Simulation summary

1. orthorhombic Zn3F7 (Cmmm): r²SCAN+rVV10, from the optical spectrum plasma energy of the free electrons 2.29 eV
2. tetragonal ThGeS (P4/nmm): r²SCAN+rVV10, from the optical spectrum plasma energy of the free electrons 4.86 eV
3. tetragonal SrPd2Tl2 (I4/mmm), wavelength: 633, thickness: 10: PBEsol, from the optical spectrum plasma energy of the free electrons 4.89 eV
4. rhombohedral Li2CaC6P (R3m): r²SCAN+rVV10, from the optical spectrum plasma energy of the free electrons 4.14 eV